MgCuSi (P6_3/mmc) was studied in DFT (r2SCAN), where its spin polarisation of the current, negative for the minority spin equals 0.00 %, its lowest plasma frequency of any direction equals 6.12 eV, its highest plasma frequency of any direction equals 9.63 eV, its resistivity times mean free path equals 9.7 10⁻¹⁶ Ω m², its resistivity times mean free path, along the best axis equals 6.5 10⁻¹⁶ Ω m² and its resistivity times mean free path, along the worst axis equals 13.0 10⁻¹⁶ Ω m².
Within DFT (r2SCAN), Chevrel-phase Mo3Te4 is found to have a spin polarisation of the current, negative for the minority spin of 0.00 %, a lowest plasma frequency of any direction of 0.67 eV, a highest plasma frequency of any direction of 1.09 eV, a resistivity times mean free path of 108.8 10⁻¹⁶ Ω m², a resistivity times mean free path, along the best axis of 91.4 10⁻¹⁶ Ω m² and a resistivity times mean free path, along the worst axis of 176.1 10⁻¹⁶ Ω m².
MnRh6Zn5 (Cmmm) was studied in DFT (r2SCAN), where its spin polarisation of the current, negative for the minority spin equals 0.00 %, its lowest plasma frequency of any direction equals 3.22 eV, its highest plasma frequency of any direction equals 4.14 eV, its resistivity times mean free path equals 14.9 10⁻¹⁶ Ω m², its resistivity times mean free path, along the best axis equals 11.2 10⁻¹⁶ Ω m² and its resistivity times mean free path, along the worst axis equals 18.4 10⁻¹⁶ Ω m².
Within DFT (r2SCAN), B2 ZrCo (Pm-3m) is found to have a spin polarisation of the current, negative for the minority spin of 44 %, a lowest plasma frequency of any direction of 5.11 eV, a highest plasma frequency of any direction of 5.11 eV, a resistivity times mean free path of 10.9 10⁻¹⁶ Ω m², a resistivity times mean free path, along the best axis of 10.9 10⁻¹⁶ Ω m² and a resistivity times mean free path, along the worst axis of 10.9 10⁻¹⁶ Ω m².